monoclinic BaP3 (C2/m)
functional: r2SCAN+SOC
remark: The undoped crystal's own electrons and holes change the coefficient by 10 μV/K or more up to 10¹⁸ per cm³ at 600 K and up to 10¹⁹ at 900 K, and the second set's often at heavier doping and lower temperature too. Those values, of which some even have their sign reversed, hang on the gap, and on giving electrons and holes the same relaxation time. r2SCAN usually makes a gap too narrow. HSE06 gives these bands a gap of 1.16 eV
Seebeck coefficient α (undoped, direction of maximum σ, T = 600 K): -289 μV/K
Seebeck coefficient α (undoped, direction of maximum σ, T = 900 K): -268 μV/K
Seebeck coefficient α without doping (second most conductive axis, T = 600 K): -375 μV/K
Seebeck coefficient α without doping (second most conductive axis, T = 900 K): -265 μV/K
thermopower S at 600 K (undoped, direction of third-highest electrical conductivity): -271 μV/K
thermopower S at 900 K (undoped, direction of third-highest electrical conductivity): -196 μV/K

monoclinic Ag2BiZnF8 (P2/m)
functional: r2SCAN
Zn–F nearest-neighbor distance: 2.00 Å
Ag–F nearest-neighbor distance: 2.23 Å
Bi–F nearest-neighbor distance: 2.28 Å

VNi9Zn2 (P4/mmm)
functional: r2SCAN
bulk modulus: 208 GPa

MnPtSb (F-43m)
functional: r2SCAN
absolute local spin moment on Mn including SOC: 4.11 μ_B
net spin magnetic moment including spin–orbit interaction: 4.15 μB per formula unit

tetragonal AlPS4 (P-42c), 2p3/2 core orbital of phosphorus
functional: HSE06
binding energy with respect to the top of the valence band: 130.92 eV

La3ZnO (Cmcm)
functional: r2SCAN+rVV10
shear elastic modulus: 26.4 GPa
Young modulus: 68.8 GPa
Poisson's ratio (μ): 0.30
density: 6.69 g/cm3
modulus of hydrostatic compression: 57.4 GPa
A_U: 0.11

rhombohedral CdGaSbSe (R3m), electrons in the conduction band
functional: HSE06+SOC
Seebeck coefficient α for a doping density of 1e+18/cm³ at 600 K: -263 μV/K
Seebeck coefficient α for a doping density of 1e+19/cm³ at 600 K: -109 μV/K

rhombohedral CaGe2As2 (R-3m), start: HSE06
functional: G0W0 from HSE06 with spin-orbit coupling
G₀W₀ margin of the topological class: 0.15 eV
signed inversion gap at the G0W0 level (negative when bands are inverted): 0.15 eV